With PBEsol, we obtain for the (100) surface of Li4CuNBr2 (space group Immm) (3.6 Å film) a surface electron affinity of 2.87 eV.

With r²SCAN, we obtain for Sc<sub>4</sub>AsTe<sub>2</sub>Se (space group P2/m) an electrons per atom (filled shells, Sc 3d) of 1.9, a band centre from the Fermi level (filled shells, Sc 3d) of -2.91 eV, an electrons per atom (filled shells, As 4s) of 1.6, a band centre from the Fermi level (filled shells, As 4s) of -11.78 eV, an electrons per atom (filled shells, As 4p) of 4.1 and a band centre from the Fermi level (filled shells, As 4p) of -3.66 eV.

With HSE06 + SOC, we obtain for electron carriers in CuYSrSe<sub>2</sub>S (space group Cmcm) a Seebeck coefficient at 600 K (doping 1e+18 per cm³) of -506 μV/K, a Seebeck coefficient at 600 K (doping 1e+19 per cm³) of -311 μV/K and a Seebeck coefficient at 600 K (doping 1e+20 per cm³) of -134 μV/K.

Calculations on CdAs<sub>2</sub>O<sub>6</sub>(10-11) with a NiB(111) overlayer with r2SCAN+rVV10 (remark: this method failed a lab check: work of separation) yield a work of separation of 1.40 J/m².

With HSE06, we obtain for Sr2InIrO6 (space group C2/m) an electronic permittivity of 5.14, a refractive index of 2.27, a birefringence of 0.042, a reflectance below the gap of 0.150 and an electronic polarisability of 18.2 Å³ per formula unit.

Calculations on Er<sub>5</sub>Sb<sub>3</sub> (space group Pnma) with r2SCAN+rVV10 yield a colour CIELAB (L*) of 68, a colour CIELAB (a*) of 2, a colour CIELAB (b*) of -1 and a colour CIELAB (C*) of 2.

Calculations on InTe (space group Fm-3m) with r2SCAN+rVV10 yield a states at Fermi level with spin-orbit coupling of 0.45 per eV per atom.

With HSE06, we obtain for an oxygen self-interstitial (O<sub>i</sub>) in Nb<sub>2</sub>SrO<sub>6</sub> (space group P2<sub>1</sub>/c) (remark: further charges may be stable) a transition level above valence band (+4/+3) of 0.32 eV, a transition level below conduction band (+4/+3) of 4.21 eV, a transition level above valence band (+3/+2) of 0.79 eV, a transition level below conduction band (+3/+2) of 3.75 eV, a transition level above valence band (+2/0) of 1.29 eV and a transition level below conduction band (+2/0) of 3.25 eV.

Calculations on PaAg<sub>2</sub>LiS<sub>4</sub> (space group P2/m) with r2SCAN shifted to the HSE06 gap yield a calculated onset above band gap of 0.29 eV, an onset of direct absorption at 10 per μm of 2.26 eV, a direct absorption at 589 nm of 7.0 per μm and an efficiency of an ideal solar cell 0.5 μm thick by direct absorption of 24.3 %.

With r²SCAN, we obtain for RuVAs (space group F-43m) a powder d of 19.7 pm/V, a largest d with pump and harmonic polarised alike of 27.0 pm/V, a refractive index of 5.044 and a Miller ratio of 0.001 pm/V.

Calculations on CuNiLa<sub>2</sub>C (space group P4/mmm) with r²SCAN yield a permittivity at 633 nm (ε1) of 0.59 and a permittivity at 633 nm (ε2) of 14.

Calculations on Al<sub>4</sub>Ni<sub>5</sub>V (space group P4/mmm) with r²SCAN yield an energy of formation of -0.56 eV per atom.

Calculations on MgCN<sub>2</sub>(01-12) with a BiOF(001) overlayer with r2SCAN+rVV10 yield a work of separation of 0.58 J/m², a shortest distance across of 2.05 Å and an interface dipole of -0.57 eV.

With r2SCAN+rVV10, we obtain for Te-Ge-In glass (30 at.% Ge and 18 at.% In, balance Te) (remark: a learned potential made the glass) a density of 5.66 g/cm³.

Calculations on Cr<sub>2</sub>AgYO<sub>8</sub> (space group I-4) with r²SCAN yield an energy above hull of 7 meV/atom, a cohesive energy of 5.16 eV/atom and a density of 4.94 g/cm³.

Calculations on RbNaAl2Br8 (space group R-3) with r2SCAN+rVV10 yield an energy above hull of 0.0 meV/atom, a cohesive energy of 3.31 eV/atom and a density of 3.52 g/cm³.

With r2SCAN+rVV10, we obtain for GaGeSe (space group R-3m) a bulk over shear modulus of 1.60, a longitudinal sound speed of 3.73 km/s, a transverse sound speed of 2.18 km/s, a mean sound speed of 2.41 km/s, a Debye temperature of 249 K and a minimum lattice thermal conductivity of 0.54 W/(m K).

Calculations on C10H21Br2N3 (space group P21) with r2SCAN+rVV10 yield a shear modulus of 4.3 GPa, a Young's modulus of 11.5 GPa, a Poisson ratio of 0.33, a density of 1.64 g/cm³, a hydrostatic bulk modulus of 11.0 GPa and a universal anisotropy index of 0.67.

With r²SCAN, we obtain for PdAu2Zn4 (space group Cmmm) a colour CIELAB (L*) of 89, a colour CIELAB (a*) of 0.00, a colour CIELAB (b*) of 16 and a colour CIELAB (C*) of 16.

With r2SCAN+rVV10, we obtain for B<sub>0.164</sub>C<sub>0.836</sub>:H glass (33 at.% H, 2.242 g/cc) (remark: a learned potential made the glass; the glass is under strong stress) a pressure of 13.1 GPa.

With r²SCAN, we obtain for Pa<sub>2</sub>K<sub>2</sub>O<sub>5</sub>F<sub>2</sub> (space group I4/mmm) an energy of formation of -3.49 eV per atom.

Calculations on GaMnGe (space group I4/mmm) with r²SCAN yield a resistivity times mean free path along worst axis of 13.6 ×10⁻¹⁶ Ω m² and a spin polarisation of current of 27 %.

With r²SCAN, we obtain for IrTi<sub>3</sub>O (space group Cmcm) a bulk modulus of 207 GPa.

With r2SCAN with the coupling to phonons, we obtain for Ag<sub>2</sub>Ca<sub>3</sub>Li<sub>5</sub> (space group P4/mbm) a Sommerfeld coefficient γ in r2SCAN, with any correction for spin-orbit coupling of 16.90 mJ/(mol K²).